Simulation summary

CsAs4O6I (P6/mmm), at 600 K; r2SCAN+rVV10; median phonon mean free path for heat conduction 5.6 nm; v_median of heat-carrying phonons 2.7 km s⁻¹; median heat-carrier lifetime 1.9 ps
Heusler Co2MnSn, 600 K; DFT-r2SCAN; median phonon mean free path for heat conduction 12 nm; v_median of heat-carrying phonons 2.5 km s⁻¹; median heat-carrier lifetime 4.6 ps
BaAl2Te2Se2 (Cccm), at 600 K; r2SCAN+rVV10; median phonon mean free path for heat conduction 7.2 nm; v_median of heat-carrying phonons 1.5 km s⁻¹; median heat-carrier lifetime 4.2 ps
brownmillerite-type Sr2In2O5, 300 K; DFT-r2SCAN; median phonon mean free path for heat conduction 28 nm; v_median of heat-carrying phonons 2.6 km s⁻¹; median heat-carrier lifetime 9.4 ps
Ba2LaCu5S6 (C2/m), 300 K; DFT-r2SCAN; median phonon mean free path for heat conduction 21 nm; v_median of heat-carrying phonons 2.1 km s⁻¹; median heat-carrier lifetime 9.2 ps
CaLaNiFeO6 (Pc), 600 K; r2SCAN+U; median phonon mean free path for heat conduction 11 nm; v_median of heat-carrying phonons 3.3 km s⁻¹; median heat-carrier lifetime 3.2 ps
CaMn2O4 (Pbcm), 300 K; r2SCAN+U; median phonon mean free path for heat conduction 24 nm; v_median of heat-carrying phonons 3.6 km s⁻¹; median heat-carrier lifetime 5.5 ps
Li4Sr3Ge2N6 (C2/m), 600 K; DFT-r2SCAN; median phonon mean free path for heat conduction 4.2 nm; v_median of heat-carrying phonons 2.7 km s⁻¹; median heat-carrier lifetime 1.5 ps